At the r²SCAN level, monoclinic Al3Si2Y2 (space group C2/m) shows a phonon energy below which half of the resistivity at 77 K lies of 18 meV.
According to r²SCAN, tetragonal CoZn4Zr5 (space group P4/mmm) has a unscreened plasma energy of free electrons of 2.35 eV, a least unscreened plasma energy over polarisations of 1.75 eV, a lowest plasmon of 15.15 eV, a sunlight absorbed by an opaque piece of 46 %, a daylight through a 10 nm film of 20 % and a width of hyperbolic range of 0.00 eV.
At the HSE level, rhombohedral NaSSbSe (space group R3m) shows a calculated least direct gap of 1.63 eV, a calculated band gap with spin-orbit coupling of 1.26 eV and a calculated least direct gap with spin-orbit coupling of 1.54 eV.
According to r²SCAN, cubic CoFeZr2 (space group Fm-3m) has an absorption of a small sphere in water (400 to 700 nm) of 11 μm²/μm³ and an absorption of a small sphere in water (700 to 1350 nm) of 6.2 μm²/μm³.